{"formula": "Fr2LiAlBi2", "sg": "Ibam", "xc": "r2SCAN+rVV10", "nearest-neighbour Al–Bi distance [angstrom]": 2.82, "nearest-neighbour Li–Bi distance [angstrom]": 3.03, "nearest-neighbour Fr–Bi distance [angstrom]": 3.86}
{"formula": "C10H12N2O8Se2", "sg": "P-1", "case": "on the lattice of C10H12N2O8S2", "xc": "r2SCAN+D3(BJ)", "remark": "doubtful", "average electron effective mass [m₀]": 3.24}